Computed values

BeC₄O₄ (No. 82)
functional: r2SCAN meta-GGA
magnetization M: 0.00 μB per atom

Ca-Cu-Zn-Al compound CaCuZn₃Al (No. 187)
functional: DFT (PBEsol)
volumetric mass density: 5.46 g/cm^3
Fermi-level density of states: 0.35 per eV per atom

matlockite-type BaFCl (No. 129)
functional: HSEsol
calculated band gap Eg: 6.67 eV

K₃Ta₃O₁₂B₂ (No. 189), gap: G0W0
functional: the Bethe-Salpeter equation (on r2SCAN's bands)
BSE-calculated electron–hole binding energy of the lowest-lying spin-singlet exciton: 0.448 eV
energy of the first non-dark singlet exciton relative to the lowest singlet: 0.000 meV
singlet–triplet energy gap ΔEST: 7.3 meV

Cs₂SnVBr₆ (cesium tin vanadium bromide) (No. 225)
functional: r2SCAN+U+rVV10
volumetric mass density: 4.46 g/cm^3

Li₃MnN₂ (lithium manganese nitride) (No. 72), double counting: following, kelvin: 600
functional: PBEsol+DMFT at 600 K
magnetic-ion character at the poorer band edge in DMFT, set to 0 if gapless or if a wide band determines the gap: 0.0 %

rubidium hexafluorotantalate(V) (No. 149)
functional: DFT (PBE)
volumetric mass density: 3.38 g/cm^3
cohesive energy per atom: 5.26 eV/atom

AlB2-type NbB2 (P6/mmm)
functional: PET-OMat-S (machine-learned potential)
volume per atom: 9.3 Å³ per atom